Compound; Symmetry; Functional; Result
TaSSe; P2/m; PBE+D3(BJ); "cell volume V 122.0 Å³; number of atoms in the cell 6"
Cu₃GaS₄; I4̄2m; DFT-r2SCAN; "cell volume V 287.0 Å³; number of formula units Z 2"
frankdicksonite (BaF₂); -; BEEF-vdW; cell volume V (Z = 4) 251.5 Å³
Ta₂TiMoSi₄; Pmm2; r2SCAN+SOC; cell volume V (8 atoms) 122.2 Å³
H₄PbNCl₃; R3; r2SCAN+SOC; "cell volume V (hexagonal axes, 27 atoms) 527.4 Å³; volume per atom 19.53 Å³"
Pb₅HgTe₆; C2/m; DFT-PBEsol; "cell volume V 777.9 Å³; number of atoms in the cell 24"
rock-salt RbCl; Fm-3m; PBE+D3; "cell volume V (Z = 4) 285.9 Å³; volume per atom 35.74 Å³"
CuGaO2; P3m1; DFT (LDA); cell volume V (Z = 1) 45.52 Å³